HSE (33% exact exchange) defect energies in mass action gives SnS, doped with 10^18.4 cm⁻³ Na, grown at 370 °C with anion share 1 (remark: in holes, at the solubility limit) a log10 of the doping limit in cm⁻³ of 19.33.
VASP (PBEsol) gives a crystal of GaSb grown at anion share 0.5 and a temperature of 700 °C, with zinc doping of 10^19 per cm³ (remark: in holes, at the solubility limit) a log10 of the doping limit in cm⁻³ of 20.69.